MACE-MPA-0 (machine-learned potential) gives K2SiO3 (space group C2/c, monoclinic) a cell volume of 454.7 Å³ and a number of atoms in the cell of 24. SCAN gives ZrTaSi2 (space group R-3m, rhombohedral) a cell volume (hexagonal axes, Z = 3) of 215.7 Å³ and a volume per atom of 17.98 Å³. PBE predicts that Rb4Au7Sn2 (space group R-3m, rhombohedral) has a unit cell volume (hexagonal axes, 39 atoms) of 1238 Å³. PBEsol predicts that Ti3Ge5As (space group C2, monoclinic) has a cell volume V (Z = 2) of 278.0 Å³.